Formula	Space group	System	Functional	Remark	Result	measured
monoclinic CaAu2Sn2	C2/m	-	r2SCAN meta-GGA	-	elastic constant (C11) 108 GPa; elastic constant (C12) 51.7 GPa; elastic constant (C13) 60.3 GPa; elastic constant (C22) 96.8 GPa; elastic constant (C23) 55.3 GPa; elastic constant (C33) 110 GPa	-
PdRhO2 delafossite	-	-	r2SCAN meta-GGA	without LO-TO splitting	top optical phonon 677 cm⁻¹	highest zone-centre phonon 664 cm⁻¹ (delafossite, A1g, highest of Raman-active modes only, Raman scattering)
tetragonal MoO2(001)/cubic TaN(100) interface	-	-	r²SCAN+rVV10	-	work of separation 2.61 J/m²; shortest distance across 1.89 Å; contact potential 1.23 eV	-
tetragonal Ni5Zn2Ge	I4/mmm	-	r2SCAN meta-GGA	-	field gradient Vzz (Zn) -1.49 ×10²¹ V/m²; field gradient's asymmetry (Zn) 0.00; quadrupole coupling size (Zn) 4.40 MHz; highest NQR line (Zn) 1.32 MHz; field gradient Vzz (Ge) -0.31 ×10²¹ V/m²; field gradient's asymmetry (Ge) 0.00	-
tetragonal Ca2AgAu4Sn3	P-4m2	-	r2SCAN meta-GGA	-	electrons per atom (filled shells, Ag 4d) 9.9; band centre from the Fermi level (filled shells, Ag 4d) -4.67 eV; electrons per atom (filled shells, Au 5d) 9.7; band centre from the Fermi level (filled shells, Au 5d) -4.99 eV; electrons per atom (filled shells, Sn 5s) 1.6; band centre from the Fermi level (filled shells, Sn 5s) -7.63 eV	-
FeCo3	Fm-3m	-	r2SCAN meta-GGA	-	ratio of the second-greatest to the greatest of the three principal plasma energies 1; share of sunlight that a flat surface absorbs 32 %; transmittance of daylight through a film 10 nm thick 24 %; plasmonic quality −ε1/ε2 at 633 nm 0.13; reflectance at 633 nm 55 %; contrast of the reflectance between polarisations at 633 nm 0 points	-
orthorhombic In3GaAs3Sb	Pmm2	-	r2SCAN meta-GGA	-	lowest optical phonon at the zone centre (negative if imaginary) 42.64 cm⁻¹	-
orthorhombic Si4CGe3	Amm2	at 3 GPa	SevenNet-0 (machine-learned potential)	-	volume 18.0 Å³ per atom	-